First-principles data

According to r²SCAN, tetragonal EuSi₂ (I4₁/amd) has a shear modulus of 49 GPa and a modulus of elasticity in tension of 117 GPa.

At the r²SCAN+rVV10 level, orthorhombic CuRbSb₂Te₄ (Cmcm) shows a shear modulus of 13.7 GPa and a modulus of elasticity in tension of 36.3 GPa.

At the PBE level, Cr2RuO6 (Cmmm) shows a shear modulus of 110 GPa and a modulus of elasticity in tension of 284 GPa.

At the r²SCAN level, hexagonal OsTiP (P6̄2m) shows a shear modulus of 102 GPa and a modulus of elasticity in tension of 271 GPa.

At the r²SCAN level, monoclinic NbMg₂N₃ (C2/c) shows a shear modulus of 76 GPa and a modulus of elasticity in tension of 196 GPa.

According to r²SCAN, Hf (P6/mmm) has a shear modulus of 69 GPa and a modulus of elasticity in tension of 171 GPa. As measured, Hf (hcp, P63/mmc) has a shear modulus of 55.8 GPa. As measured, Hf (hexagonal, P63/mmc) has a Young's modulus of 138 GPa (298 K).

At the r²SCAN level, Cd2Ti4N3 (P-3m1) shows a shear modulus of 80.1 GPa and a modulus of elasticity in tension of 205 GPa.

At the PBE level, tetragonal InAuPtDy (P4/nmm) shows a shear modulus of 12.8 GPa and a modulus of elasticity in tension of 37 GPa.

At the r²SCAN level, orthorhombic FeLuB₄ (Cmmm) shows a shear modulus of 196 GPa and a modulus of elasticity in tension of 448 GPa.

At the r²SCAN level, tetragonal PbPd₂Sc₂ (P4/mbm) shows a shear modulus of 34 GPa and a modulus of elasticity in tension of 91 GPa.

At the PBE level, ZrFeP (Pnma) shows a shear modulus of 121 GPa and a modulus of elasticity in tension of 302 GPa.

According to PBE, AlB2-type LuB₂ (P6/mmm) has a shear modulus of 176 GPa and a modulus of elasticity in tension of 397 GPa.

At the r²SCAN level, rhombohedral Eu₂NI (R3̄m) shows a shear modulus of 30.8 GPa and a modulus of elasticity in tension of 77 GPa.

According to r²SCAN, monoclinic BiLaSb₄ (P2₁/m) has a shear modulus of 19 GPa and a modulus of elasticity in tension of 49 GPa.

According to r²SCAN, orthorhombic CuGdBaTe₃ (Cmcm) has a shear modulus of 17 GPa and a modulus of elasticity in tension of 44 GPa.

At the PBE level, cubic InNi₄Dy (F4̄3m) shows a shear modulus of 53.8 GPa and a modulus of elasticity in tension of 142 GPa.

According to r²SCAN+rVV10, tetragonal TiLaRbO₄ (P4/nmm) has a shear modulus of 45 GPa and a modulus of elasticity in tension of 116 GPa.

According to r²SCAN, monoclinic Mo₃Li₄O₁₁ (C2) has a shear modulus of 12.5 GPa and a modulus of elasticity in tension of 33 GPa.

According to r²SCAN, CaGaSi (P63/mmc) has a shear modulus of 44 GPa and a modulus of elasticity in tension of 106 GPa.

According to r²SCAN, tetragonal IrNi (P4/mmm) has a shear modulus of 144 GPa and a modulus of elasticity in tension of 373 GPa.

At the r²SCAN level, CaFeO3 (Pnma) shows a shear modulus of 90 GPa and a modulus of elasticity in tension of 232 GPa.

At the r²SCAN+rVV10 level, trigonal ZrLi₂N₂ (P3̄m1) shows a shear modulus of 124 GPa and a modulus of elasticity in tension of 290 GPa.

According to PBE, tetragonal CrV₂Si (P4₂/mmc) has a shear modulus of 128 GPa and a modulus of elasticity in tension of 320 GPa.

At the r²SCAN level, tetragonal Os₄Ta₂EuSi₂ (I4/mmm) shows a shear modulus of 101 GPa and a modulus of elasticity in tension of 255 GPa.

According to r²SCAN+U, orthorhombic MoAlScO₆ (Pbcn) has a shear modulus of 82 GPa and a modulus of elasticity in tension of 216 GPa.

At the r²SCAN+rVV10 level, cubic BeRb₃Cl₅ (Fm3̄m) shows a shear modulus of 9 GPa and a modulus of elasticity in tension of 23 GPa.

According to r²SCAN, orthorhombic SnRhCuS₄ (Imma) has a shear modulus of 48 GPa and a modulus of elasticity in tension of 124 GPa.

At the r²SCAN level, orthorhombic NiCs₂P₂ (Cmcm) shows a shear modulus of 12 GPa and a modulus of elasticity in tension of 30 GPa.

At the r²SCAN level, hexagonal Co₆YLuB₄ (P6/mmm) shows a shear modulus of 141 GPa and a modulus of elasticity in tension of 348 GPa.

At the PBE level, Eu3W2N7 (I4/mmm) shows a shear modulus of 82 GPa and a modulus of elasticity in tension of 214 GPa.

According to r²SCAN, monoclinic Ni₂VTiSi₂ (P2₁/m) (nonmagnetic calculation) has a shear modulus of 109 GPa and a modulus of elasticity in tension of 277 GPa.

At the r²SCAN level, cubic Al₂IrTc (Fm3̄m) shows a shear modulus of 111 GPa and a modulus of elasticity in tension of 286 GPa.